DFT results

Rb$_2$ThO$_3$ (C2/m, #12) (temperature: 300) was studied in Boltzmann equation in PET-OMat, on a structure that the potential relaxed and DFT didn't, where its mean LTC at 300 K (phonon Boltzmann equation, machine-learned force field) equals 1.51 W m⁻¹ K⁻¹, its κ$_L$ along the highest-κ$_L$ direction (BTE, MLIP, 300 K) equals 1.95 W m⁻¹ K⁻¹, its smallest eigenvalue of κ$_{lat}$ (ML potential, phonon BTE, T = 300 K) equals 1.18 W m⁻¹ K⁻¹, its κ$_L$ anisotropy (max/min) at 300 K from the phonon BTE with an ML potential equals 1.65, its Tr(κ$_L$)/3 of the isotope-pure crystal at 300 K from the phonon Boltzmann equation with an ML interatomic potential equals 1.52 W m⁻¹ K⁻¹ and its mean relative phonon linewidth at 300 K (BTE, machine-learning potential) equals 3.9 %.
Within Boltzmann equation in PET-MAD, on a structure that the potential relaxed and DFT didn't, IrAsTe (P213) (temperature: 300) is found to have a mean LTC at 300 K (phonon Boltzmann equation, machine-learned force field) of 19.51 W m⁻¹ K⁻¹, a κ$_L$ along the highest-κ$_L$ direction (BTE, MLIP, 300 K) of 19.51 W m⁻¹ K⁻¹, a smallest eigenvalue of κ$_{lat}$ (ML potential, phonon BTE, T = 300 K) of 19.51 W m⁻¹ K⁻¹, a κ$_L$ anisotropy (max/min) at 300 K from the phonon BTE with an ML potential of 1.00, a Tr(κ$_L$)/3 of the isotope-pure crystal at 300 K from the phonon Boltzmann equation with an ML interatomic potential of 19.95 W m⁻¹ K⁻¹ and a mean relative phonon linewidth at 300 K (BTE, machine-learning potential) of 0.3 %.
Na$_2$SrHgAs$_2$ (Pmc2$_1$, #26) (temperature: 300) was studied in Boltzmann equation in PET-MAD, on a structure that the potential relaxed and DFT didn't, where its mean LTC at 300 K (phonon Boltzmann equation, machine-learned force field) equals 0.48 W m⁻¹ K⁻¹, its κ$_L$ along the highest-κ$_L$ direction (BTE, MLIP, 300 K) equals 0.61 W m⁻¹ K⁻¹, its smallest eigenvalue of κ$_{lat}$ (ML potential, phonon BTE, T = 300 K) equals 0.33 W m⁻¹ K⁻¹, its κ$_L$ anisotropy (max/min) at 300 K from the phonon BTE with an ML potential equals 1.83, its Tr(κ$_L$)/3 of the isotope-pure crystal at 300 K from the phonon Boltzmann equation with an ML interatomic potential equals 0.48 W m⁻¹ K⁻¹ and its mean relative phonon linewidth at 300 K (BTE, machine-learning potential) equals 6.2 %.
RuAsTe (P21/c) (temperature: 300) was studied in Boltzmann equation in PET-MAD, on a structure that the potential relaxed and DFT didn't, where its mean LTC at 300 K (phonon Boltzmann equation, machine-learned force field) equals 20.01 W m⁻¹ K⁻¹, its κ$_L$ along the highest-κ$_L$ direction (BTE, MLIP, 300 K) equals 20.68 W m⁻¹ K⁻¹, its smallest eigenvalue of κ$_{lat}$ (ML potential, phonon BTE, T = 300 K) equals 18.98 W m⁻¹ K⁻¹, its κ$_L$ anisotropy (max/min) at 300 K from the phonon BTE with an ML potential equals 1.09, its Tr(κ$_L$)/3 of the isotope-pure crystal at 300 K from the phonon Boltzmann equation with an ML interatomic potential equals 21.66 W m⁻¹ K⁻¹ and its mean relative phonon linewidth at 300 K (BTE, machine-learning potential) equals 0.3 %.
Within Boltzmann equation in PET-MAD, on a structure that the potential relaxed and DFT didn't, ordered Na$_{0.5}$Li$_{0.5}$TaS$_2$ (P$\bar{3}$m1, #164) (temperature: 300) is found to have a mean LTC at 300 K (phonon Boltzmann equation, machine-learned force field) of 8.84 W m⁻¹ K⁻¹, a κ$_L$ along the highest-κ$_L$ direction (BTE, MLIP, 300 K) of 11.92 W m⁻¹ K⁻¹, a smallest eigenvalue of κ$_{lat}$ (ML potential, phonon BTE, T = 300 K) of 2.69 W m⁻¹ K⁻¹, a κ$_L$ anisotropy (max/min) at 300 K from the phonon BTE with an ML potential of 4.43, a Tr(κ$_L$)/3 of the isotope-pure crystal at 300 K from the phonon Boltzmann equation with an ML interatomic potential of 8.89 W m⁻¹ K⁻¹ and a mean relative phonon linewidth at 300 K (BTE, machine-learning potential) of 1.5 %.
Within Boltzmann equation in PET-MAD, on a structure that the potential relaxed and DFT didn't, alpha-RuP4 (P21/c) (temperature: 300) is found to have a mean LTC at 300 K (phonon Boltzmann equation, machine-learned force field) of 20.87 W m⁻¹ K⁻¹, a κ$_L$ along the highest-κ$_L$ direction (BTE, MLIP, 300 K) of 25.52 W m⁻¹ K⁻¹, a smallest eigenvalue of κ$_{lat}$ (ML potential, phonon BTE, T = 300 K) of 18.44 W m⁻¹ K⁻¹, a κ$_L$ anisotropy (max/min) at 300 K from the phonon BTE with an ML potential of 1.38, a Tr(κ$_L$)/3 of the isotope-pure crystal at 300 K from the phonon Boltzmann equation with an ML interatomic potential of 21.71 W m⁻¹ K⁻¹ and a mean relative phonon linewidth at 300 K (BTE, machine-learning potential) of 0.5 %.
Within Boltzmann equation in PET-MAD (on a structure that the potential relaxed and DFT didn't), ZrGe2PoO8 (I-4) (temperature: 300) is found to have a mean LTC at 300 K (phonon Boltzmann equation, machine-learned force field) of 4.50 W m⁻¹ K⁻¹, a κ$_L$ along the highest-κ$_L$ direction (BTE, MLIP, 300 K) of 5.10 W m⁻¹ K⁻¹, a smallest eigenvalue of κ$_{lat}$ (ML potential, phonon BTE, T = 300 K) of 3.30 W m⁻¹ K⁻¹, a κ$_L$ anisotropy (max/min) at 300 K from the phonon BTE with an ML potential of 1.55, a Tr(κ$_L$)/3 of the isotope-pure crystal at 300 K from the phonon Boltzmann equation with an ML interatomic potential of 4.50 W m⁻¹ K⁻¹ and a mean relative phonon linewidth at 300 K (BTE, machine-learning potential) of 1.9 %.
Within Boltzmann equation in PET-OMat (on a structure that the potential relaxed and DFT didn't), LiCu2VS4 (P-42m) (temperature: 300) is found to have a mean LTC at 300 K (phonon Boltzmann equation, machine-learned force field) of 6.60 W m⁻¹ K⁻¹, a κ$_L$ along the highest-κ$_L$ direction (BTE, MLIP, 300 K) of 8.50 W m⁻¹ K⁻¹, a smallest eigenvalue of κ$_{lat}$ (ML potential, phonon BTE, T = 300 K) of 2.60 W m⁻¹ K⁻¹, a κ$_L$ anisotropy (max/min) at 300 K from the phonon BTE with an ML potential of 3.28, a Tr(κ$_L$)/3 of the isotope-pure crystal at 300 K from the phonon Boltzmann equation with an ML interatomic potential of 6.60 W m⁻¹ K⁻¹ and a mean relative phonon linewidth at 300 K (BTE, machine-learning potential) of 2.3 %.